Simulation summary

- AuSeCl in No. 11: HSE06+D3 volume of the unit cell 136.3 Å³, number of atoms in the cell 6, volume per atom 22.71 Å³
- Mg3RhO6 in Ia-3: DFT-r2SCAN volume of the unit cell 843.2 Å³, number of atoms in the cell 80, volume per atom 10.54 Å³
- NbNiP2 in No. 194: PET-OMat-S (machine-learned potential) volume of the unit cell 113.8 Å³, number of atoms in the cell 8
- ZnHgSe2 in No. 33: DFT-r2SCAN volume of the unit cell 413.9 Å³, number of atoms in the cell 16
- NbZrHf4N6 in No. 156: DFT-r2SCAN volume of the unit cell 137.6 Å³, number of formula units Z 1
- argutite (germanium oxide): rigid-ion Morse (force field) volume of the unit cell 56.42 Å³, number of atoms in the cell 6
- Ge4As3P in No. 107: SevenNet-0 (machine-learned potential) volume of the unit cell 333.1 Å³, number of atoms in the cell 16
- PtIn16Sb15 in I-4m2: DFT-r2SCAN volume of the unit cell (Z = 2) 2218 Å³
- Sn4Ni3Pt2 in No. 156: MACE-MPA-0 (machine-learned potential) volume of the unit cell 163.3 Å³, number of formula units Z 1, volume per atom 18.15 Å³
- PbGe4 in No. 166: PET-OMAD-S (machine-learned potential) volume of the unit cell (hexagonal axes) 766.9 Å³, number of atoms in the cell 30
- Sn3SiO8 in P3m1: MS2 volume of the unit cell 304.6 Å³, number of formula units Z 1, volume per atom 25.38 Å³
- rocksalt magnesium telluride: r2SCAN-L volume of the unit cell (Z = 4) 207.5 Å³
- IrNiCuAl3 in P4mm: DFT-PBE volume of the unit cell (Z = 1) 78.33 Å³
- Al3CuP2Se2 in No. 115: DFT (LDA) volume of the unit cell (8 atoms) 163.2 Å³, volume per atom 20.41 Å³
- KNa3U4O12 in Im-3: r2SCAN+U volume of the unit cell 582.4 Å³, number of formula units Z 2, volume per atom 14.56 Å³
- AgYSrS3 in No. 63: PET-OMat-S (machine-learned potential) volume of the unit cell (Z = 4) 558.3 Å³, volume per atom 23.26 Å³
- Zn2AuBaGe in No. 107: DFT-r2SCAN volume of the unit cell 220.4 Å³, number of atoms in the cell 10
- PbSnCdBeP4 in No. 82: DFT-r2SCAN volume of the unit cell (16 atoms) 370.4 Å³
- YSc2N3 in P-3m1: DFT-PBEsol volume of the unit cell 73.00 Å³, number of atoms in the cell 6
- CaCo4Sn6 in I-42m: DFT-r2SCAN volume of the unit cell (Z = 2) 414.4 Å³, volume per atom 18.83 Å³
- Pb2TeS in No. 123: DFT (LDA) volume of the unit cell (4 atoms) 115.5 Å³, volume per atom 28.89 Å³
- Ta3Nb3C2B4 in P-3m1: DFT-PBEsol volume of the unit cell 139.0 Å³, number of formula units Z 1, volume per atom 11.58 Å³
- Zn2Au2Mg2La in No. 166: DFT-r2SCAN volume of the unit cell (hexagonal axes, 21 atoms) 440.2 Å³, volume per atom 20.96 Å³
- In2PdZr in No. 63: DFT-r2SCAN volume of the unit cell 324.6 Å³, number of atoms in the cell 16